Computed values

1. cubic Pb<sub>2</sub>HfZrO<sub>6</sub> [Fm-3m]: DFT-PBEsol cell volume 563.2 Å³, number of formula units Z 4, volume per atom 14.08 Å³
2. SrCuIrGe2 [I-4m2]: PET-OMat-S (machine-learned potential) volume of the unit cell 194.2 Å³, number of atoms in the cell 10
3. trigonal ordered Ga<sub>0.5</sub>Al<sub>0.5</sub>As [P3m1]: DFT-PBE volume of the unit cell (8 atoms) 190.2 Å³
4. tetragonal SrPdIn<sub>6</sub> [P4/mmm]: DFT-r2SCAN volume of the conventional unit cell 207.7 Å³, number of formula units Z 1
5. orthorhombic Mn<sub>5</sub>Ga [Cmmm]: DFT-r2SCAN unit-cell volume 175.7 Å³, number of formula units Z 2
6. tetragonal Ti<sub>5</sub>In [P4/mmm]: DFT-PBEsol conventional cell volume 104.0 Å³, number of atoms in the cell 6, volume per atom 17.33 Å³
7. orthorhombic Zn<sub>3</sub>SSe<sub>2</sub> [Imm2]: DFT (LDA) cell volume (Z = 2) 248.8 Å³, volume per atom 20.73 Å³
8. tetragonal BaLu<sub>2</sub>O<sub>2</sub> [I4/mmm]: SOGGA cell volume V 260.9 Å³, number of formula units Z 2
9. tetragonal TaRu [P4/mmm]: DFT-PBE cell volume V 31.99 Å³, number of formula units Z 1, volume per atom 15.99 Å³
10. marcasite-type ruthenium diantimonide [Pnnm]: DFT-PBEsol unit cell volume (6 atoms) 126.0 Å³
11. rhombohedral W<sub>3</sub>MoO<sub>12</sub> [R-3]: DFT-PBE volume of the unit cell (hexagonal axes) 674.3 Å³, number of formula units Z 3
12. NiFeO3(OH) [Pc]: r²SCAN+rVV10 unit cell volume (Z = 2) 114.8 Å³
13. rhombohedral Hf<sub>2</sub>Zr<sub>3</sub>Se<sub>10</sub> [R-3m]: MACE-MPA-0 (machine-learned potential) unit cell volume (hexagonal axes) 991.6 Å³, number of formula units Z 3
14. trigonal SrBe<sub>2</sub>(PO<sub>4</sub>)<sub>2</sub> [P321]: DFT-r2SCAN volume of the unit cell 155.0 Å³, number of formula units Z 1
15. hexagonal Nb<sub>4</sub>P<sub>3</sub>N [P-6m2]: r²SCAN+rVV10 unit-cell volume (Z = 2) 234.4 Å³, volume per atom 14.65 Å³
16. Ca2AgSi3 [Fmmm]: DFT-r2SCAN unit cell volume (48 atoms) 1031 Å³
17. monoclinic TaNi<sub>6</sub>Cu<sub>5</sub> [P2/m]: SevenNet-l3i5 (machine-learned potential) volume of the unit cell 139.9 Å³, number of formula units Z 1, volume per atom 11.66 Å³
18. rhombohedral Li<sub>2</sub>NbOsO<sub>6</sub> [R3]: DFT (LDA) unit-cell volume (hexagonal axes, 30 atoms) 300.0 Å³
19. Ba2SrF6 [P-3m1]: DFT-r2SCAN unit cell volume 167.4 Å³, number of atoms in the cell 9
20. CuTaO3 [R-3c]: PET-OMat-S (machine-learned potential) unit cell volume (hexagonal axes, Z = 6) 338.4 Å³
21. Cs2CaV4O12 [P4/mmm]: DFT-r2SCAN unit cell volume (Z = 1) 336.5 Å³, volume per atom 17.71 Å³
22. monoclinic Sc<sub>4</sub>YN<sub>5</sub> [C2/m]: DFT-r2SCAN cell volume V (20 atoms) 241.1 Å³, volume per atom 12.06 Å³
23. orthorhombic Ga<sub>3</sub>Al<sub>3</sub>P<sub>4</sub>As<sub>2</sub> [Pmm2]: DFT-r2SCAN cell volume V 254.1 Å³, number of atoms in the cell 12
24. monoclinic WMo<sub>2</sub>O<sub>7</sub> [Pc]: r²SCAN+rVV10 volume of the conventional unit cell (Z = 8) 919.2 Å³, volume per atom 11.49 Å³
25. tetragonal LaY<sub>2</sub>Co<sub>2</sub>B<sub>2</sub>N<sub>3</sub> [I4/mmm]: DFT-r2SCAN cell volume 254.2 Å³, number of formula units Z 2, volume per atom 12.71 Å³
26. tetragonal LiCuAs [P4/nmm]: DFT-r2SCAN cell volume V (Z = 2) 91.26 Å³
27. Gd4PtZn [F-43m]: PBE+U unit-cell volume (Z = 16) 2589 Å³
28. trigonal Hg<sub>3</sub>Mg<sub>3</sub>Se<sub>5</sub>Te [P3m1]: DFT-HSE06 conventional cell volume 348.4 Å³, number of formula units Z 1
29. tetragonal Ag<sub>6</sub>CdGe [P4/mmm]: DFT-r2SCAN volume of the unit cell (Z = 1) 140.9 Å³
30. monoclinic ordered InBr<sub>0.8</sub>I<sub>0.2</sub> [C2/m]: PET-MAD-S 1.6 (machine-learned potential) unit cell volume (20 atoms) 741.7 Å³, volume per atom 37.08 Å³
31. Pa2USi [I4/mcm]: DFT-r2SCAN unit cell volume (Z = 4) 335.5 Å³
32. Pt2Mo-type VNi<sub>2</sub>: PET-OMAD-S (machine-learned potential) unit-cell volume 65.87 Å³, number of formula units Z 2